Computed values

## orthorhombic Ho2Ni3Si5 (holmium nickel silicide) (#72)
r2SCAN results
shear modulus: 84.3 GPa
Young's modulus: 212 GPa
Poisson ratio: 0.26
density: 7.31 g/cm³
hydrostatic bulk modulus: 147 GPa
universal anisotropy index: 0.19

## monoclinic CaNiZn intermetallic (#12)
r2SCAN results
shear modulus: 25.1 GPa
Young's modulus: 65.3 GPa
Poisson ratio: 0.30
density: 4.69 g/cm³
hydrostatic bulk modulus: 54.1 GPa
universal anisotropy index: 0.95

## monoclinic BaBi2CsNb3O12 (#8)
r2SCAN results
shear modulus: 40 GPa
Young's modulus: 103 GPa

## ScOF (P-6m2)
r2SCAN results
shear modulus: 42 GPa
Young's modulus: 114 GPa

## C8H10CoN4O6S2 (P-1)
r²SCAN+rVV10 results
shear modulus: 14.2 GPa
Young's modulus: 37.3 GPa
Poisson ratio: 0.32
density: 2.11 g/cm³
hydrostatic bulk modulus: 29.2 GPa
universal anisotropy index: 5.7

## monoclinic Y2PdGa intermetallic (#11)
r2SCAN results
shear modulus: 24 GPa
Young's modulus: 66 GPa

## hexagonal PdPb intermetallic (#194)
r2SCAN results
shear modulus: 24 GPa
Young's modulus: 65 GPa

## hexagonal MoMnGaC (molybdenum manganese gallium carbide) (#187)
r2SCAN results
shear modulus: 98.9 GPa
Young's modulus: 243 GPa
Poisson ratio: 0.23
density: 7.82 g/cm³
hydrostatic bulk modulus: 148 GPa
universal anisotropy index: 0.23

## Ca5LaAu6 (Cmmm)
r2SCAN results
shear modulus: 23.6 GPa
Young's modulus: 62.3 GPa
Poisson ratio: 0.32
density: 8.75 g/cm³
hydrostatic bulk modulus: 58.4 GPa
universal anisotropy index: 0.04

## orthorhombic C8H9IO2 (#36)
r²SCAN+rVV10 results
shear modulus: 4.3 GPa
Young's modulus: 11.4 GPa
Poisson ratio: 0.33
density: 2.04 g/cm³
hydrostatic bulk modulus: 11.2 GPa
universal anisotropy index: 1.5

## tetragonal NiRh4Ir4 intermetallic (#139)
r2SCAN results
shear modulus: 176 GPa
Young's modulus: 444 GPa
Poisson ratio: 0.26
density: 16.8 g/cm³
hydrostatic bulk modulus: 311 GPa
universal anisotropy index: 0.27

## Ca2PdAu3Zn4 (P-4m2)
r2SCAN results
shear modulus: 15.9 GPa
Young's modulus: 44.9 GPa
Poisson ratio: 0.41
density: 8.92 g/cm³
hydrostatic bulk modulus: 78.3 GPa
universal anisotropy index: 1.9

## rhombohedral Co2O6SbSc (#146)
r²SCAN+U results
shear modulus: 83.7 GPa
Young's modulus: 219 GPa
Poisson ratio: 0.31
density: 5.68 g/cm³
hydrostatic bulk modulus: 187 GPa
universal anisotropy index: 0.05

## tetragonal PtCu6Au intermetallic (#123)
r2SCAN results
shear modulus: 64.5 GPa
Young's modulus: 172 GPa
Poisson ratio: 0.34
density: 12.6 g/cm³
hydrostatic bulk modulus: 176 GPa
universal anisotropy index: 0.98

## tetragonal Hf3Pt5 intermetallic (#123)
r2SCAN results
shear modulus: 71.4 GPa
Young's modulus: 192 GPa
Poisson ratio: 0.34
density: 18 g/cm³
hydrostatic bulk modulus: 204 GPa
universal anisotropy index: 1.0

## Sc4Rh3Ag (P4/mmm)
r2SCAN results
shear modulus: 51.5 GPa
Young's modulus: 136 GPa
Poisson ratio: 0.32
density: 7.11 g/cm³
hydrostatic bulk modulus: 125 GPa
universal anisotropy index: 0.08